Formula, Symmetry, Case, Functional, Scalar surface stress ½ Tr f (positive if tensile) [N/m]
Ca3Ni4Si4, I-43m, "(110) surface, ending in half a plane of Ca over Si", r2SCAN, 1.4
Ca5Pd2, C2/c, "(110) surface, ending in Ca over Pd", r2SCAN, 0.1
Ti3CN2(001) surface, "Immm, no. 71", "TiN-terminated, with TiC beneath", r2SCAN, 1.3
CaMn2As2(10-11) surface, "P-3m1, no. 164", "Mn-terminated, with As beneath", r2SCAN, 0.3
MgAgAu4(010) surface, "C2/m, no. 12", "terminated by 2 Au, with MgAg beneath", r2SCAN, 1.2
TaNb2B4(101) surface, "Immm, no. 71", "B-terminated, with Nb beneath", r2SCAN, 3.3
TiGeTe6(40-1) surface, "C2/m, no. 12", "Te-terminated, with half a plane of Te, Te, half a plane of Te and Te beneath", r2SCAN+rVV10, 0.0
Li2TaO3(101) surface, "Immm, no. 71", "terminated by half a plane of TaO, with LiO beneath", r2SCAN, 0.6
Sr2IrO4, I41/acd, "(001) surface, ending in O over Sr", r2SCAN, 1.8
Ga4Sb3As(101) surface, "I-42m, no. 121", "terminated by half a plane of As, with Ga beneath", r2SCAN+rVV10, 1.5
ullmannite-type BiIrSe(110) surface, -, "Bi-terminated, with BiIrSe beneath", r2SCAN, 0.4
Y3Pd20P6, Fm-3m, "(111) surface, ending in 3 Pd over 3 Pd and 3 P", r2SCAN, 1.5
B1 columbium carbide(110) surface, -, "NbC-terminated, with NbC beneath", r2SCAN, 1.8
Au3SnSb2(101) surface, "I4/mmm, no. 139", "terminated by half a plane of Sn, with Au beneath", r2SCAN, -0.7
CaAu(001) surface, "Cmcm, no. 63", "CaAu-terminated, with CaAu beneath", r2SCAN, 0.6
beta-WB, Cmcm, "(001) surface, ending in WB over WB", r2SCAN, 3.9